First-principles data

With PET-OMAD-S (machine-learned potential), we obtain for monoclinic Ga4P3N (Cm, no. 8) an average linear thermal expansion coefficient at 300 K of 5.169 ppm/°C, a Grüneisen γ(300 K) of 0.711, a heat capacity at constant pressure (300 K) of 171.44 J/(mol K) and a S(298.15 K) of 203.92 J/(mol K).